Calculations on Rh2NiO4 [I4_1md, no. 109] with r2SCAN+U yield a nearest neighbours (Ni–O) of 1.97 Å and a nearest neighbours (Rh–O) of 2.04 Å.
Calculations on Ga4Ag4Y3 [Immm, no. 71] with r2SCAN meta-GGA yield a nearest neighbours (Ga–Ga) of 2.57 Å, a nearest neighbours (Ag–Ga) of 2.59 Å, a nearest neighbours (Y–Ga) of 3.12 Å and a nearest neighbours (Y–Ag) of 3.13 Å.
Calculations on Ca3Si2As4 [P2_1/c, no. 14] with r2SCAN meta-GGA yield a nearest neighbours (Si–As) of 2.33 Å and a nearest neighbours (Ca–As) of 2.95 Å.
With r2SCAN+U, we obtain for TiU3K4O12 [I4/mmm, no. 139] a nearest neighbours (Ti–O) of 2.01 Å, a nearest neighbours (U–O) of 2.06 Å and a nearest neighbours (K–O) of 2.97 Å.
With r2SCAN+U, we obtain for PtCu2Y2Sr2BaO10 [Cm, no. 8] a nearest neighbours (Cu–O) of 1.92 Å, a nearest neighbours (Pt–O) of 1.99 Å, a nearest neighbours (Y–O) of 2.22 Å, a nearest neighbours (Sr–O) of 2.40 Å and a nearest neighbours (Ba–O) of 2.47 Å.
Calculations on Zn2TiZr2 [Cmmm, no. 65] with r2SCAN meta-GGA yield a nearest neighbours (Zn–Zn) of 2.49 Å, a nearest neighbours (Ti–Zn) of 2.80 Å and a nearest neighbours (Zr–Zn) of 2.87 Å.
Calculations on Co2FeW [P4/mmm, no. 123] with r2SCAN meta-GGA yield a nearest neighbours (Fe–Co) of 2.53 Å and a nearest neighbours (W–Co) of 2.53 Å.
With r2SCAN meta-GGA, we obtain for SnNa2O3 [C2/c, no. 15] a nearest neighbours (Sn–O) of 2.10 Å and a nearest neighbours (Na–O) of 2.28 Å.
Calculations on Au5RuLa8 [I-4, no. 82] with r2SCAN meta-GGA yield a nearest neighbours (La–Ru) of 2.77 Å and a nearest neighbours (La–Au) of 2.99 Å.
With r2SCAN+rVV10, we obtain for ZrInCuTe2Se [Cmcm, no. 63] a nearest neighbours (Cu–Se) of 2.44 Å, a nearest neighbours (Cu–Te) of 2.58 Å, a nearest neighbours (Zr–Se) of 2.74 Å and a nearest neighbours (In–Se) of 3.19 Å.
Calculations on SnSi2Te6 [C2/c] with r2SCAN+rVV10 yield a nearest neighbours (Si–Te) of 2.50 Å and a nearest neighbours (Sn–Te) of 2.99 Å.
Calculations on Be2CuCa2P3 [P6_3/mmc, no. 194] with r2SCAN meta-GGA yield a nearest neighbours (Be–P) of 2.22 Å, a nearest neighbours (Cu–P) of 2.23 Å and a nearest neighbours (Ca–P) of 2.89 Å.